Simulation summary

## LiTlIn2I4 [P2/m]
r²SCAN+rVV10 results
computed least direct gap: 1.46 eV
computed band gap with spin-orbit coupling: 1.15 eV

## Sb3O4I [P4/mmm]
LDA results
volume: 17 Å³ per atom

## HfO$_2$ glass, P-on-Hf substitution, mean over sites
HSE06 results
remark: this method failed its lab check; a learned potential made the glass
transition level above valence band (+1/0): 4.62 eV
transition level below conduction band (+1/0): 1.04 eV
transition level above valence band (0/-1): 2.60 eV
transition level below conduction band (0/-1): 3.05 eV
transition level above valence band (+1/-1): 3.61 eV
transition level below conduction band (+1/-1): 2.04 eV

## Hf$_2$TlC MAX phase
r²SCAN results
percent change of axes for 1 percent of volume (a): 0.31
percent change of axes for 1 percent of volume (c): 0.38